Simulation summary

[MS-PBEl] Y₂CuAgC in P4/mmm, tetragonal: unit cell volume = 95.29 Å³, number of atoms in the cell = 5
[r2SCAN+SOC] GeO2 in Pbca: cell volume (Z = 8) = 231.8 Å³, volume per atom = 9.658 Å³
[r²SCAN] Tl₃V₅O₁₄ in P31m, trigonal: unit cell volume = 338.6 Å³, number of formula units Z = 1, volume per atom = 15.39 Å³
[MEAM (force field)] Cr in Im-3m: volume of the conventional unit cell (2 atoms) = 23.91 Å³
[MACE-MPA-0+D3(BJ) (machine-learned potential)] GaS in R-3m: conventional cell volume (hexagonal axes, 12 atoms) = 264.8 Å³, volume per atom = 22.07 Å³
[HSE06] AuIn2 in I4/mcm: volume of the conventional unit cell (12 atoms) = 267.2 Å³
[GGA-PBEsol] RuNbO₄ in Cmmm, orthorhombic: conventional cell volume (12 atoms) = 131.8 Å³
[GGA-PBEsol] VCoSi in P6₃/mmc, hexagonal: cell volume (Z = 2) = 68.73 Å³
[r²SCAN] Tb₂PtZn in P2₁/m, monoclinic: unit-cell volume = 180.7 Å³, number of formula units Z = 2
[mBEEF] Ta₂TiB₆ in P6/mmm, hexagonal: volume of the conventional unit cell = 79.08 Å³, number of atoms in the cell = 9
[MACE-MPA-0+D3(BJ) (machine-learned potential)] CdSnGe₂O₇ in C2, monoclinic: conventional cell volume (22 atoms) = 289.0 Å³, volume per atom = 13.13 Å³
[r²SCAN] SrFe2As2 in I4/mmm: conventional cell volume (10 atoms) = 199.9 Å³, volume per atom = 19.99 Å³
[MACE-MPA-0 (machine-learned potential)] Zr₂OsCu in P4/mmm, tetragonal: unit cell volume (4 atoms) = 70.87 Å³
[MACE-MPA-0 (machine-learned potential)] SnO₂ (stannic oxide) in Ibam, orthorhombic: unit cell volume (36 atoms) = 637.3 Å³
[BEEF-vdW] CuInTe₂ (copper indium telluride) in I4̄2d, tetragonal: cell volume (Z = 4) = 514.5 Å³, volume per atom = 32.16 Å³
[HSE06] Ti₂Cd in Fmmm, orthorhombic: unit-cell volume (Z = 4) = 218.9 Å³
[PET-OMAD-S+D3(BJ) (machine-learned potential)] HgZn2SeTe2 in Imm2: unit cell volume (Z = 2) = 324.6 Å³
[GGA-PBEsol] AlVO₄ (aluminium vanadate) in F4̄3m, cubic: conventional cell volume (Z = 4) = 505.1 Å³
[GGA-PBEsol] ZrHf₂Ta₂Co in I4̄m2, tetragonal: volume of the conventional unit cell = 435.2 Å³, number of atoms in the cell = 24
[r²SCAN] Ta5C4 in C2/m: unit cell volume = 217.8 Å³, number of atoms in the cell = 18
[PBE+D3(BJ)] InGaSe2 in R3m: conventional cell volume (hexagonal axes) = 320.8 Å³, number of formula units Z = 3, volume per atom = 26.74 Å³
[HSE06] β-MoB2 in R-3m: cell volume (hexagonal axes, 18 atoms) = 161.8 Å³, volume per atom = 8.988 Å³
[r²SCAN] Pt₄CuZn₃ in I4/mmm, tetragonal: unit-cell volume (16 atoms) = 224.2 Å³
[GGA-PBE] U4ZrC3 in R-3m: conventional cell volume (hexagonal axes, 24 atoms) = 366.2 Å³
[r2SCAN+rVV10] MgPdO₃ in P2₁/c, monoclinic: unit cell volume (20 atoms) = 200.0 Å³
[MACE-MPA-0 (machine-learned potential)] InGaAl₂O₆ in R3, rhombohedral: volume of the unit cell (hexagonal axes) = 301.5 Å³, number of formula units Z = 3
[MACE-MPA-0 (machine-learned potential)] Sr₆SeTe₅ in C2/m, monoclinic: conventional cell volume = 882.8 Å³, number of atoms in the cell = 24, volume per atom = 36.78 Å³
[r²SCAN] Pd₃Se₄ in Fd3̄m, cubic: volume of the unit cell (56 atoms) = 1173 Å³
[SevenNet-0 (machine-learned potential)] CaSb₂RuO₆ in R3, rhombohedral: volume of the conventional unit cell (hexagonal axes, 30 atoms) = 434.7 Å³
[r²SCAN] Zr3Zn in Pm-3m: unit cell volume = 81.92 Å³, number of atoms in the cell = 4
[r²SCAN] SrRuIrSe₆ in P312, trigonal: unit cell volume (Z = 1) = 210.6 Å³, volume per atom = 23.40 Å³
[r²SCAN] ZrTaC₂ in R3̄m, rhombohedral: unit cell volume (hexagonal axes, 12 atoms) = 143.8 Å³, volume per atom = 11.98 Å³